{"formula": "alpha-quartz silica", "case": "O_i–S_O", "xc": "HSE06", "transition level above valence band (+1/0) [eV]": 2.37, "transition level below conduction band (+1/0) [eV]": 5.42, "transition level above valence band (0/-2) [eV]": 5.24, "transition level below conduction band (0/-2) [eV]": 2.54}
{"formula": "C22H8F8", "sg": "P-1, no. 2", "case": "V_H, site 2i at 0.52 0.44 0.86", "xc": "r2SCAN+rVV10 with HSE06 band edges", "transition level above valence band (0/-1) [eV]": 2.98, "transition level below conduction band (0/-1) [eV]": 0.45}
{"formula": "Ba2BiSbO6", "sg": "C2/m", "case": "Pb on Bi's site", "xc": "r2SCAN with HSE06 band edges", "transition level above valence band (+1/-1) [eV]": 1.01, "transition level below conduction band (+1/-1) [eV]": 1.79}
{"formula": "RbKS", "sg": "Pnma, no. 62", "case": "H_i", "xc": "r2SCAN+rVV10 with HSE06 band edges", "transition level above valence band (+1/0) [eV]": 1.99, "transition level below conduction band (+1/0) [eV]": 1.42}
{"formula": "Ho2Si4CN6", "sg": "P21/c", "case": "B on C's site", "xc": "r2SCAN with HSE06 band edges", "remark": "4f levels left out", "transition level above valence band (0/-1) [eV]": 1.26, "transition level below conduction band (0/-1) [eV]": 3.17}
{"formula": "MgCN2 (magnesium cyanamide)", "sg": "P63/mmc, no. 194", "case": "Sc_Mg", "xc": "r2SCAN with HSE06 band edges", "remark": "further charges may be stable", "transition level above valence band (+1/-1) [eV]": 3.78, "transition level below conduction band (+1/-1) [eV]": 1.19}
{"formula": "Cu2Al2SeS3", "sg": "C2", "case": "Nd on Cu's site", "xc": "HSE06", "remark": "4f levels left out", "transition level above valence band (-1/-2) [eV]": 2.79, "transition level below conduction band (-1/-2) [eV]": 0.06}
{"formula": "TbHo3S6", "sg": "P21/m, no. 11", "case": "Zr_Ho, site 2e at 0.16 0.25 0.58", "xc": "HSE06", "remark": "4f levels left out", "transition level above valence band (+1/0) [eV]": 1.86, "transition level below conduction band (+1/0) [eV]": 0.04}
{"formula": "kermesite (antimony oxysulfide)", "sg": "P-1, no. 2", "case": "F_O, site 2i at 0.03 0.4 0.07", "xc": "HSE06", "remark": "further charges may be stable", "transition level above valence band (+1/0) [eV]": 1.94, "transition level below conduction band (+1/0) [eV]": 0.01}
{"formula": "LaSiP3", "sg": "P21/c", "case": "Ge on P's site, site 4e at 0.16 0.06 0.46", "xc": "HSE06", "transition level above valence band (+1/0) [eV]": 0.12, "transition level below conduction band (+1/0) [eV]": 1.15, "transition level above valence band (0/-1) [eV]": 0.31, "transition level below conduction band (0/-1) [eV]": 0.96}
{"formula": "Ac3Si2S8I", "sg": "C2/c, no. 15", "case": "V_Si", "xc": "r2SCAN+rVV10 with HSE06 band edges", "remark": "further charges may be stable", "transition level above valence band (-2/-4) [eV]": 2.57, "transition level below conduction band (-2/-4) [eV]": 1.43}
{"formula": "vacancy-ordered double perovskite cesium tellurium iodide", "case": "V_Cs", "xc": "r2SCAN+rVV10 with HSE06 band edges", "remark": "further charges may be stable", "transition level above valence band (0/-1) [eV]": 0.44, "transition level below conduction band (0/-1) [eV]": 1.33}
{"formula": "Bi2TeS2", "sg": "R3m", "case": "Te on Bi's site, site 3a at 0 0 0", "xc": "DD-RSH-CAM", "transition level above valence band (+1/0) [eV]": 1.08, "transition level below conduction band (+1/0) [eV]": 0.00}
{"formula": "Ca9CdO10", "sg": "C2/m", "case": "F on O's site, site 8j at 0.25 0.1 0.25", "xc": "HSE06", "remark": "further charges may be stable", "transition level above valence band (+1/-1) [eV]": 4.45, "transition level below conduction band (+1/-1) [eV]": 0.64}
{"formula": "zinc-blende GaAs", "sg": "F-43m", "case": "B on Ga's site next to Cu on Ga's site", "xc": "HSE06", "transition level above valence band (0/-1) [eV]": 0.13, "transition level below conduction band (0/-1) [eV]": 1.22, "transition level above valence band (-1/-2) [eV]": 0.57, "transition level below conduction band (-1/-2) [eV]": 0.78}
{"formula": "Ge (germanium)", "case": "As_Ge–As_Ge", "xc": "HSE06", "transition level above valence band (+2/+1) [eV]": 0.31, "transition level below conduction band (+2/+1) [eV]": 0.44, "transition level above valence band (+1/0) [eV]": 0.45, "transition level below conduction band (+1/0) [eV]": 0.30}
{"formula": "Sr2ZnBiP", "sg": "P21/m, no. 11", "case": "V_Zn", "xc": "DD-RSH-CAM", "transition level above valence band (0/-1) [eV]": 0.31, "transition level below conduction band (0/-1) [eV]": 0.61, "transition level above valence band (-1/-2) [eV]": 0.37, "transition level below conduction band (-1/-2) [eV]": 0.56}
{"formula": "monoclinic ZrO2", "sg": "P21/c", "case": "Pt on Zr's site", "xc": "r2SCAN with HSE06 band edges", "transition level above valence band (0/-2) [eV]": 2.93, "transition level below conduction band (0/-2) [eV]": 2.27, "transition level above valence band (-2/-4) [eV]": 4.45, "transition level below conduction band (-2/-4) [eV]": 0.76}
{"formula": "Sr2(CN2)Cl2", "sg": "C2/m, no. 12", "case": "Si_N", "xc": "DD-RSH-CAM", "remark": "further charges may be stable", "transition level above valence band (+3/+1) [eV]": 3.01, "transition level below conduction band (+3/+1) [eV]": 4.11, "transition level above valence band (+1/0) [eV]": 3.17, "transition level below conduction band (+1/0) [eV]": 3.95, "transition level above valence band (0/-1) [eV]": 4.31, "transition level below conduction band (0/-1) [eV]": 2.81}
{"formula": "AgPbAsS3", "sg": "P21/c", "case": "Pb vacancy", "xc": "r2SCAN with HSE06 band edges", "remark": "further charges may be stable", "transition level above valence band (+2/-2) [eV]": 0.53, "transition level below conduction band (+2/-2) [eV]": 1.56}
{"formula": "YGaS3", "sg": "Ama2, no. 40", "case": "F_S, site 4b at 0.25 0.39 0.71", "xc": "HSE06", "transition level above valence band (+1/0) [eV]": 1.97, "transition level below conduction band (+1/0) [eV]": 0.87, "transition level above valence band (0/-1) [eV]": 2.09, "transition level below conduction band (0/-1) [eV]": 0.76}
{"formula": "CdZnTe2", "sg": "Cm, no. 8", "case": "Te_Zn, site 2a at 0.75 0 0.42", "xc": "HSE06", "transition level above valence band (-1/-2) [eV]": 1.22, "transition level below conduction band (-1/-2) [eV]": 0.62}
{"formula": "CdZn4S5", "sg": "P3m1, no. 156", "case": "Li_Zn, site 1b at 1/3 2/3 0.1", "xc": "r2SCAN with HSE06 band edges", "remark": "further charges may be stable", "transition level above valence band (0/-1) [eV]": 0.17, "transition level below conduction band (0/-1) [eV]": 2.39}
{"formula": "BaTa2O6 (barium metatantalate)", "sg": "P-31m, no. 162", "case": "Ba_i", "xc": "r2SCAN with HSE06 band edges", "remark": "further charges may be stable", "transition level above valence band (+2/+1) [eV]": 4.79, "transition level below conduction band (+2/+1) [eV]": 1.14, "transition level above valence band (+1/0) [eV]": 4.90, "transition level below conduction band (+1/0) [eV]": 1.03}
{"formula": "BaS2", "sg": "C2/c", "case": "P on S's site", "xc": "HSE06", "transition level above valence band (+1/0) [eV]": 0.50, "transition level below conduction band (+1/0) [eV]": 2.21, "transition level above valence band (0/-1) [eV]": 1.54, "transition level below conduction band (0/-1) [eV]": 1.16}
{"formula": "LaInS3", "sg": "Pnma", "case": "interstitial S", "xc": "HSE06", "transition level above valence band (+2/0) [eV]": 0.59, "transition level below conduction band (+2/0) [eV]": 1.20}
{"formula": "corundum (alumina)", "case": "Si_Al–C_Al", "xc": "HSE06", "transition level above valence band (+3/+2) [eV]": 0.08, "transition level below conduction band (+3/+2) [eV]": 8.03, "transition level above valence band (+2/+1) [eV]": 4.38, "transition level below conduction band (+2/+1) [eV]": 3.72, "transition level above valence band (+1/0) [eV]": 4.73, "transition level below conduction band (+1/0) [eV]": 3.38}
{"formula": "Sr2GaNbO6", "sg": "I4/m, no. 87", "case": "Pr_Sr", "xc": "r2SCAN with HSE06 band edges", "remark": "further charges may be stable; 4f levels left out", "transition level above valence band (+1/0) [eV]": 4.22}
{"formula": "monazite-type bismuth phosphate", "sg": "P21/c, no. 14", "case": "Fe_Bi", "xc": "r2SCAN with HSE06 band edges", "transition level above valence band (+1/0) [eV]": 0.63, "transition level below conduction band (+1/0) [eV]": 4.70, "transition level above valence band (0/-1) [eV]": 2.59, "transition level below conduction band (0/-1) [eV]": 2.73}
{"formula": "PbIBr", "sg": "Pnma", "case": "Se on Br's site", "xc": "DD-RSH-CAM", "transition level above valence band (+3/+1) [eV]": 0.87, "transition level below conduction band (+3/+1) [eV]": 2.75, "transition level above valence band (+1/-1) [eV]": 1.20, "transition level below conduction band (+1/-1) [eV]": 2.42}
{"formula": "argyrodite Ag7PS6", "case": "N_S, site 12b at 0.11 0.62 0.12", "xc": "r2SCAN with HSE06 band edges", "transition level above valence band (0/-1) [eV]": 0.12, "transition level below conduction band (0/-1) [eV]": 1.85}
{"formula": "vysotskite (palladium sulfide)", "case": "Br_S", "xc": "HSE06", "remark": "further charges may be stable", "transition level above valence band (+1/0) [eV]": 0.83, "transition level below conduction band (+1/0) [eV]": 0.02}